First-principles data

Ti5Si3 on Si(001), with segregated Au / r2SCAN / interface energy 0.84 J/m²
VPd2 on GaN(10-10) / r2SCAN / interface energy 1.53 J/m²
α-Ga$_{2}$O$_{3}$(0001)–MgGa$_{2}$ interface / r2SCAN / interface energy -0.82 J/m²
TiNi3 on Ge(110) / r2SCAN / interface energy 0.90 J/m²
GaN(10-10)–TaGe$_{2}$ interface / r2SCAN / interface energy 1.57 J/m²
AlN(000-1)–ZrZn interface / r2SCAN / interface energy 1.80 J/m²
H-terminated diamond(110)–YAu interface / r2SCAN / interface energy 0.18 J/m²
AlSb(001)–Ho interface / r2SCAN / interface energy -1.92 J/m²
GaAs(100)–Y$_{3}$Si$_{5}$ interface / r2SCAN / interface energy -0.29 J/m²
Si(111)–Y$_{3}$Si$_{5}$ interface, with Be segregation / r2SCAN / interface energy 0.17 J/m²
Si(100)–NbPt$_{2}$ interface / r2SCAN / interface energy 0.03 J/m²
GaAs(100)–PdSb$_{2}$ interface / r2SCAN / interface energy 0.94 J/m²
AlGaN$_{2}$(10-10)–NbIr$_{3}$ interface / r2SCAN / interface energy 2.20 J/m²
LaPd5 on Ge(001) / r2SCAN / interface energy -0.53 J/m²
GaAs(100)–PdSn interface / r2SCAN / interface energy 0.94 J/m²
BP(110)–La interface / r2SCAN / interface energy -2.22 J/m²